According to DFT (PBE), LiRhBe4 (F-43m, #216) has a total spin moment of 0.00 μB per formula unit. According to HSE06 hybrid DFT, CaV4O9 (P4/n, #85) has a net magnetic moment of 0.00 μB/formula unit. At the r2SCAN meta-GGA level, FeCoPt7 (P312, #149) (remark: the magnetic order is undecided) shows a total magnetic moment per formula unit of 7.85 μB. According to r²SCAN+rVV10, La5Ge3N (P6_3/mcm, #193) has a total moment μ_tot of 0.00 μB per formula unit.